First-principles data

| Crystal | Symmetry | Theory | Result |
|---|---|---|---|
| CuGa<sub>6</sub>Sb<sub>7</sub>Te<sub>8</sub>Cl<sub>24</sub> | P-1 | r2SCAN+rVV10 | unit cell volume (Z = 1) 1379 Å³ |
| Ta<sub>2</sub>Nb<sub>8</sub>Rh | C2/m | r2SCAN | volume of the unit cell (Z = 2) 385.9 Å³ |
| Cu<sub>16</sub>InAl<sub>15</sub>Se<sub>16</sub>S<sub>16</sub> | C2 | r2SCANh | volume of the conventional unit cell 2572 Å³; number of formula units Z 2; volume per atom 20.09 Å³ |
| Li<sub>3</sub>Pb | Fm-3m | r2SCAN+rVV10 | volume of the conventional unit cell (Z = 4) 292.2 Å³; volume per atom 18.26 Å³ |
| LiGe<sub>2</sub>Te<sub>3</sub> | Pnma | r2SCAN+rVV10 | volume of the conventional unit cell (Z = 4) 644.2 Å³ |
| ZnTe | R3m | Stillinger-Weber (force field) | unit cell volume (hexagonal axes) 1022 Å³; number of atoms in the cell 36 |
| α-Cr<sub>2</sub>O<sub>3</sub> | - | r2SCAN+U | unit-cell volume (hexagonal axes, Z = 6) 291.3 Å³ |
| Ca<sub>7</sub>Rh<sub>20</sub>B<sub>14</sub> | Fmmm | r2SCAN | conventional cell volume (Z = 4) 2158 Å³ |